Simulation summary

## half-Heusler BiPdNd, electrons as charge carriers
HSE06 hybrid DFT results
Seebeck coefficient at 900 K (doping 1e+18 per cm³): 30 μV/K
Seebeck coefficient at 900 K (doping 1e+19 per cm³): -72 μV/K
Seebeck coefficient at 900 K (doping 1e+20 per cm³): -268 μV/K
Seebeck coefficient at 900 K (doping 1e+21 per cm³): -112 μV/K

## silver gallium telluride (AgGaTe2) [P-4m2, no. 115], electrons as charge carriers
r²SCAN+SOC results
remark: The undoped crystal's own electrons and holes change the coefficient by 10 μV/K or more up to 10¹⁸ per cm³ at 300 K, up to 10¹⁹ at 600 K and up to 10¹⁹ at 900 K, and the second set's often at heavier doping and lower temperature too. Those values hang on the gap, and on giving electrons and holes the same relaxation time. r2SCAN usually makes a gap too narrow. HSE06 gives these bands a gap of 0.31 eV
Seebeck coefficient at 900 K (doping 1e+18 per cm³): -91 μV/K
Seebeck coefficient at 900 K (doping 1e+19 per cm³): -119 μV/K
Seebeck coefficient at 900 K (doping 1e+20 per cm³): -142 μV/K

## BiCaO3 [R3, no. 146], electrons as charge carriers
r²SCAN+SOC results
remark: The undoped crystal's own electrons and holes change the coefficient by 10 μV/K or more up to 10¹⁸ per cm³ at 900 K, and the second set's often at heavier doping and lower temperature too. Those values hang on the gap, and on giving electrons and holes the same relaxation time. r2SCAN usually makes a gap too narrow. HSE06 gives these bands a gap of 1.66 eV
Seebeck coefficient at 900 K (doping 1e+18 per cm³): -577 μV/K
Seebeck coefficient at 900 K (doping 1e+19 per cm³): -493 μV/K
Seebeck coefficient at 900 K (doping 1e+20 per cm³): -300 μV/K
Seebeck coefficient at 900 K (doping 1e+21 per cm³): -126 μV/K

## type-II clathrate germanium, hole transport
HSE06 hybrid DFT results
Seebeck coefficient at 900 K (doping 1e+18 per cm³): 745 μV/K
Seebeck coefficient at 900 K (doping 1e+19 per cm³): 550 μV/K
Seebeck coefficient at 900 K (doping 1e+20 per cm³): 354 μV/K
Seebeck coefficient at 900 K (doping 1e+21 per cm³): 173 μV/K

## orthorhombic BaF2 [Pnma], electrons
HSE06+SOC results
Seebeck coefficient at 900 K (doping 1e+18 per cm³): -635 μV/K
Seebeck coefficient at 900 K (doping 1e+19 per cm³): -437 μV/K
Seebeck coefficient at 900 K (doping 1e+20 per cm³): -245 μV/K
Seebeck coefficient at 900 K (doping 1e+21 per cm³): -85 μV/K

## Cu2B2Se3S [C2, no. 5], hole transport
r²SCAN+SOC results
Seebeck coefficient at 900 K (doping 1e+18 per cm³): 666 μV/K
Seebeck coefficient at 900 K (doping 1e+19 per cm³): 469 μV/K
Seebeck coefficient at 900 K (doping 1e+20 per cm³): 284 μV/K
Seebeck coefficient at 900 K (doping 1e+21 per cm³): 147 μV/K

## GaLaOS2 [Pbcm, no. 57], electrons as charge carriers
HSE06+SOC results
Seebeck coefficient at 900 K (doping 1e+18 per cm³): -585 μV/K
Seebeck coefficient at 900 K (doping 1e+19 per cm³): -388 μV/K
Seebeck coefficient at 900 K (doping 1e+20 per cm³): -203 μV/K
Seebeck coefficient at 900 K (doping 1e+21 per cm³): -78 μV/K

## CsMgAsO4·6H2O [F-43m, no. 216], electrons as charge carriers
HSE06+SOC results
Seebeck coefficient at 900 K (doping 1e+18 per cm³): -548 μV/K
Seebeck coefficient at 900 K (doping 1e+19 per cm³): -351 μV/K
Seebeck coefficient at 900 K (doping 1e+20 per cm³): -167 μV/K

## Ba2CaWO6 [Fm-3m], electrons
r²SCAN+SOC results
Seebeck coefficient at 900 K (doping 1e+18 per cm³): -748 μV/K
Seebeck coefficient at 900 K (doping 1e+19 per cm³): -550 μV/K
Seebeck coefficient at 900 K (doping 1e+20 per cm³): -353 μV/K
Seebeck coefficient at 900 K (doping 1e+21 per cm³): -166 μV/K

## PtPbF6 [R-3m, no. 166], hole transport
HSE06+SOC results
Seebeck coefficient at 900 K (doping 1e+18 per cm³): 797 μV/K
Seebeck coefficient at 900 K (doping 1e+19 per cm³): 599 μV/K
Seebeck coefficient at 900 K (doping 1e+20 per cm³): 400 μV/K
Seebeck coefficient at 900 K (doping 1e+21 per cm³): 198 μV/K

## AuLaBaSeS2 [Cmcm, no. 63], electrons as charge carriers
r²SCAN+SOC results
Seebeck coefficient at 900 K (doping 1e+18 per cm³): -687 μV/K
Seebeck coefficient at 900 K (doping 1e+19 per cm³): -489 μV/K
Seebeck coefficient at 900 K (doping 1e+20 per cm³): -292 μV/K
Seebeck coefficient at 900 K (doping 1e+21 per cm³): -110 μV/K

## Al2(SO4)(OH)3Cl·6H2O [C2/c, no. 15], hole transport
r²SCAN+SOC results
remark: The holes are so heavy that they may hop rather than move in bands, which the calculation assumes
Seebeck coefficient at 900 K (doping 1e+18 per cm³): 856 μV/K
Seebeck coefficient at 900 K (doping 1e+19 per cm³): 657 μV/K
Seebeck coefficient at 900 K (doping 1e+20 per cm³): 459 μV/K
Seebeck coefficient at 900 K (doping 1e+21 per cm³): 261 μV/K